Simulation summary

[DFT-r2SCAN] Sr2YAg5S6 (space group C2/m): elastic stiffness constant C11 = 93.9 GPa, elastic stiffness constant C12 = 41.6 GPa, elastic stiffness constant C13 = 48.2 GPa, elastic stiffness constant C22 = 99.7 GPa, elastic stiffness constant C23 = 38.6 GPa, elastic stiffness constant C33 = 111 GPa
[DFT-r2SCAN] Zr5Zn4Si4 (space group I4/m): real relative permittivity (n² − k²) at 633 nm = 5.9, imaginary part of the dielectric constant at a wavelength of 633 nm = 20